Computed values

- LiVTeO$_6$ (P-31c, trigonal): DFT (r2SCAN) field gradient Vzz (Li) 0.025 ×10²¹ V/m², field gradient's asymmetry (Li) 0.00, quadrupole coupling size (Li) 0.024 MHz, highest NQR line (Li) 0.012 MHz, field gradient Vzz (V) 1.54 ×10²¹ V/m², field gradient's asymmetry (V) 0.00
- skutterudite ThPt$_4$Ge$_{12}$: DFT (r2SCAN) field gradient Vzz (Th) 0.00 ×10²¹ V/m², field gradient Vzz (Ge) 6.20 ×10²¹ V/m², field gradient's asymmetry (Ge) 0.27, quadrupole coupling size (Ge) 29.4 MHz, highest NQR line (Ge) 4.86 MHz
- AgAuZn$_4$ (F-43m, cubic): DFT (r2SCAN) field gradient Vzz (Ag) 0.00 ×10²¹ V/m², field gradient Vzz (Au) 0.00 ×10²¹ V/m², field gradient Vzz (Zn) -4.22 ×10²¹ V/m², field gradient's asymmetry (Zn) 0.00, quadrupole coupling size (Zn) 12.4 MHz, highest NQR line (Zn) 3.73 MHz
- La$_2$Pt$_3$Zn (Fmmm, orthorhombic): DFT (r2SCAN) field gradient Vzz (Zn) 10.7 ×10²¹ V/m², field gradient's asymmetry (Zn) 0.31, quadrupole coupling size (Zn) 31.7 MHz, highest NQR line (Zn) 9.33 MHz
- Zr$_4$AlSn (I422, tetragonal): DFT (r2SCAN) field gradient Vzz (Zr) 6.05 ×10²¹ V/m², field gradient's asymmetry (Zr) 0.66, quadrupole coupling size (Zr) 25.8 MHz, highest NQR line (Zr) 7.21 MHz, field gradient Vzz (Al) 2.66 ×10²¹ V/m², field gradient's asymmetry (Al) 0.00
- Cs4IrO4 (C2/m): DFT (r2SCAN) field gradient Vzz (O) -6.94 ×10²¹ V/m², field gradient's asymmetry (O) 0.09, quadrupole coupling size (O) 4.29 MHz, highest NQR line (O) 1.29 MHz
- Cs$_2$ZnCrS$_4$ (Fddd, orthorhombic): r²SCAN+rVV10 field gradient Vzz (Cs) 7.07 ×10²¹ V/m², field gradient's asymmetry (Cs) 0.58, quadrupole coupling size (Cs) 0.586 MHz, highest NQR line (Cs) 0.121 MHz, field gradient Vzz (Zn) -2.54 ×10²¹ V/m², field gradient's asymmetry (Zn) 0.20
- Y$_4$SiTeSe$_2$ (P2/m, monoclinic): r²SCAN+rVV10 field gradient Vzz (Si) 0.22 ×10²¹ V/m², field gradient's asymmetry (Si) 0.46, field gradient Vzz (Te) 3.00 ×10²¹ V/m², field gradient's asymmetry (Te) 0.66
- ScRh$_2$PtB (P4/mmm, tetragonal): DFT (r2SCAN) field gradient Vzz (Sc) -0.03 ×10²¹ V/m², field gradient Vzz (Rh) 3.51 ×10²¹ V/m², field gradient's asymmetry (Rh) 0.21, field gradient Vzz (B) 0.02 ×10²¹ V/m²
- CuMg(SeO4)2 (P21/c): r²SCAN+U field gradient Vzz (Cu) -17.0 ×10²¹ V/m², field gradient's asymmetry (Cu) 0.12, quadrupole coupling size (Cu) 90.5 MHz, highest NQR line (Cu) 45.4 MHz, field gradient Vzz (Mg) -1.13 ×10²¹ V/m², field gradient's asymmetry (Mg) 0.67
- CaLaCu$_2$O$_5$ (P4/mmm, tetragonal): DFT (r2SCAN) field gradient Vzz (Ca) -1.41 ×10²¹ V/m², field gradient's asymmetry (Ca) 0.00, quadrupole coupling size (Ca) 1.39 MHz, highest NQR line (Ca) 0.298 MHz, field gradient Vzz (La) 1.51 ×10²¹ V/m², field gradient's asymmetry (La) 0.00
- MnOF (R-3m, rhombohedral): r²SCAN+U field gradient Vzz (Mn) 1.72 ×10²¹ V/m², field gradient's asymmetry (Mn) 0.00, quadrupole coupling size (Mn) 13.7 MHz, highest NQR line (Mn) 4.12 MHz, field gradient Vzz (O) 4.36 ×10²¹ V/m², field gradient's asymmetry (O) 0.00
- LiCdSbF$_6$ (P312, trigonal): DFT (r2SCAN) field gradient Vzz (Li) -0.059 ×10²¹ V/m², field gradient's asymmetry (Li) 0.00, quadrupole coupling size (Li) 0.057 MHz, highest NQR line (Li) 0.028 MHz, field gradient Vzz (Cd) 3.67 ×10²¹ V/m², field gradient's asymmetry (Cd) 0.00
- Ca$_3$MgNi$_8$ (R3m, rhombohedral): DFT (r2SCAN) field gradient Vzz (Mg) 0.03 ×10²¹ V/m²
- Ca3IrAl3Ge2 (P-62m): DFT (r2SCAN) field gradient Vzz (Ca) -0.45 ×10²¹ V/m², quadrupole coupling size (Ca) 0.444 MHz, highest NQR line (Ca) 0.095 MHz, field gradient Vzz (Al) -2.12 ×10²¹ V/m², field gradient's asymmetry (Al) 0.55
- Sc$_4$Ir$_3$Al$_{16}$ (P4/mmm, tetragonal): DFT (r2SCAN) field gradient Vzz (Sc) 1.24 ×10²¹ V/m², field gradient's asymmetry (Sc) 0.89, quadrupole coupling size (Sc) 6.59 MHz, highest NQR line (Sc) 1.29 MHz
- CsCuFe$_2$I$_8$ (C2/m, monoclinic): r²SCAN+U+rVV10 field gradient Vzz (Cs) -5.64 ×10²¹ V/m², field gradient's asymmetry (Cs) 0.59, quadrupole coupling size (Cs) 0.468 MHz, highest NQR line (Cs) 0.097 MHz, field gradient Vzz (Cu) 1.43 ×10²¹ V/m², field gradient's asymmetry (Cu) 0.49
- AgCrS$_2$ (P6$_3$/mmc, hexagonal): DFT (r2SCAN) field gradient Vzz (S) 4.17 ×10²¹ V/m², field gradient's asymmetry (S) 0.00, quadrupole coupling size (S) 7.01 MHz, highest NQR line (S) 3.50 MHz
- Ca$_2$MgRh$_4$Sb$_3$ (P-4m2, tetragonal): DFT (r2SCAN) field gradient Vzz (Ca) 1.06 ×10²¹ V/m², field gradient's asymmetry (Ca) 0.13, quadrupole coupling size (Ca) 1.05 MHz, highest NQR line (Ca) 0.225 MHz, field gradient Vzz (Mg) 0.25 ×10²¹ V/m², field gradient's asymmetry (Mg) 0.00
- Mg$_3$Rh$_4$As (I4/mmm, tetragonal): DFT (r2SCAN) field gradient Vzz (Rh) 2.37 ×10²¹ V/m², field gradient's asymmetry (Rh) 0.73, field gradient Vzz (As) 1.06 ×10²¹ V/m², field gradient's asymmetry (As) 0.00, quadrupole coupling size (As) 7.98 MHz, highest NQR line (As) 3.99 MHz
- SrRhCuGe$_2$ (I-4m2, tetragonal): DFT (r2SCAN) field gradient Vzz (Sr) -1.83 ×10²¹ V/m², field gradient's asymmetry (Sr) 0.00, quadrupole coupling size (Sr) 13.5 MHz, highest NQR line (Sr) 2.24 MHz, field gradient Vzz (Rh) -2.15 ×10²¹ V/m², field gradient's asymmetry (Rh) 0.00
- PdSn$_4$As$_2$ (C2/m, monoclinic): r²SCAN+rVV10 field gradient Vzz (As) 4.52 ×10²¹ V/m², field gradient's asymmetry (As) 0.69, quadrupole coupling size (As) 34.0 MHz, highest NQR line (As) 18.3 MHz
- NbCrB$_3$ (Cmcm, orthorhombic): DFT (r2SCAN) field gradient Vzz (Nb) 4.88 ×10²¹ V/m², field gradient's asymmetry (Nb) 0.56, quadrupole coupling size (Nb) 37.8 MHz, highest NQR line (Nb) 6.13 MHz, field gradient Vzz (Cr) 2.44 ×10²¹ V/m², field gradient's asymmetry (Cr) 0.99
- CaNiAsN (P4/nmm, tetragonal): DFT (r2SCAN) field gradient Vzz (Ca) 0.87 ×10²¹ V/m², field gradient's asymmetry (Ca) 0.00, quadrupole coupling size (Ca) 0.863 MHz, highest NQR line (Ca) 0.185 MHz, field gradient Vzz (Ni) -2.23 ×10²¹ V/m², field gradient's asymmetry (Ni) 0.00
- K$_3$Ca$_2$VF$_9$ (P-3m1, trigonal): r²SCAN+U field gradient Vzz (Ca) -0.24 ×10²¹ V/m², field gradient's asymmetry (Ca) 0.00, quadrupole coupling size (Ca) 0.237 MHz, highest NQR line (Ca) 0.051 MHz, field gradient Vzz (V) 0.148 ×10²¹ V/m², field gradient's asymmetry (V) 0.00
- Sc$_2$CoInC (P4/mmm, tetragonal): DFT (r2SCAN) field gradient Vzz (C) -0.37 ×10²¹ V/m², field gradient's asymmetry (C) 0.28
- Ru$_2$FeGa (P4/mmm, tetragonal): DFT (r2SCAN) field gradient Vzz (Ga) 1.73 ×10²¹ V/m², field gradient's asymmetry (Ga) 0.00, quadrupole coupling size (Ga) 7.15 MHz, highest NQR line (Ga) 3.58 MHz
- La$_2$Rh$_4$InSb$_3$ (P-4m2, tetragonal): DFT (r2SCAN) field gradient Vzz (La) 3.67 ×10²¹ V/m², field gradient's asymmetry (La) 0.82, quadrupole coupling size (La) 18.3 MHz, highest NQR line (La) 3.64 MHz, field gradient Vzz (In) -8.19 ×10²¹ V/m², field gradient's asymmetry (In) 0.00
- Cs$_2$Zn$_3$SnAs$_4$ (C222, orthorhombic): r²SCAN+rVV10 field gradient Vzz (As) 13.3 ×10²¹ V/m², field gradient's asymmetry (As) 0.21, quadrupole coupling size (As) 99.6 MHz, highest NQR line (As) 50.2 MHz
- Mg2SnN (R-3m): DFT (r2SCAN) field gradient Vzz (Mg) 1.55 ×10²¹ V/m², field gradient's asymmetry (Mg) 0.00, quadrupole coupling size (Mg) 7.45 MHz, highest NQR line (Mg) 2.23 MHz, field gradient Vzz (Sn) -24.3 ×10²¹ V/m², field gradient's asymmetry (Sn) 0.00
- Rb$_3$Cm(PO$_4$)$_2$ (P-3m1, trigonal): DFT (r2SCAN) field gradient Vzz (P) -2.71 ×10²¹ V/m², field gradient's asymmetry (P) 0.00
- C$_{14}$H$_{13}$BrO$_4$ (P-1, triclinic): r²SCAN+rVV10 field gradient Vzz (Br) 72.9 ×10²¹ V/m², field gradient's asymmetry (Br) 0.06, quadrupole coupling size (Br) 544 MHz, highest NQR line (Br) 272 MHz